According to r2SCAN+U, scaled to measurement, NaSrWReO8 (I-4) has an energy of Mn²⁺'s emission from r2SCAN+U of 2.54 eV.
At the r2SCAN+U, scaled to measurement level, magnesium oxide (MgO) shows an energy of Mn²⁺'s emission from r2SCAN+U of 1.67 eV.
According to r2SCAN+U, scaled to measurement, tetragonal Mg3(SO4)2(SeO4) (I41/amd, tetragonal) has an energy of Mn²⁺'s emission from r2SCAN+U of 2.64 eV.
At the r2SCAN+U, scaled to measurement level, tetragonal Ca(BF4)2 (I-4m2, tetragonal) shows an energy of Mn²⁺'s emission from r2SCAN+U of 2.74 eV.
At the r2SCAN+U, scaled to measurement level, Mg6Zn5Ga2Sb2O18F2 (I-4) (ion: Mn2+) shows an energy of Mn²⁺'s emission from r2SCAN+U of 2.54 eV.